Calculated properties

Compound	Symmetry	Theory	Result
rhombohedral AsGaP2Se6	R3	r²SCAN+rVV10	unit cell volume (hexagonal axes) 762.9 Å³; number of formula units Z 3
orthorhombic ordered Cd0.5Zn0.5Se	Pmc2_1	PET-OMAD-S (machine-learned potential)	unit cell volume 201.0 Å³; number of atoms in the cell 8
CrSn2	I4/mmm	DFT-LDA	volume of the unit cell (Z = 2) 106.0 Å³
rhombohedral NiW	R-3m	DFT (PBE)	volume of the unit cell (hexagonal axes, Z = 3) 83.24 Å³; volume per atom 13.87 Å³
hexagonal Al3HfTi3	P6_3/m	r2SCAN meta-GGA	volume of the unit cell (14 atoms) 237.4 Å³; volume per atom 16.96 Å³
NbI5	P-1	vdW-DF-cx	unit cell volume (Z = 2) 445.2 Å³
orthorhombic CaCuZn4	Cmmm	DFT (PBEsol)	unit cell volume 195.6 Å³; number of formula units Z 2
hexagonal BaSiZn	P6_3/mmc	DFT (PBE)	cell volume (6 atoms) 162.8 Å³
CsKCa2Bi2	P4mm	r²SCAN+rVV10	cell volume 255.0 Å³; number of formula units Z 1
monoclinic HfN6Ti5	C2/m	DFT (PBEsol)	unit-cell volume 233.0 Å³; number of formula units Z 2
monoclinic Bi3InLaMg	P2_1/m	r²SCAN+rVV10	cell volume 371.8 Å³; number of atoms in the cell 12; volume per atom 30.98 Å³
hexagonal FeSb2Y6	P-62m	r2SCAN meta-GGA	conventional cell volume 248.0 Å³; number of formula units Z 1
FrIrO3	P63/mmc	r2SCAN meta-GGA	unit cell volume (Z = 2) 189.4 Å³; volume per atom 18.94 Å³
YIrMg	Imma	DFT (PBEsol)	unit cell volume 234.0 Å³; number of atoms in the cell 12
cubic Na7O7P	P2_13	r2SCAN meta-GGA	volume of the conventional unit cell (Z = 4) 797.4 Å³
monoclinic In2Rb2S3Se	Pm	r2SCAN meta-GGA	cell volume 210.3 Å³; number of formula units Z 1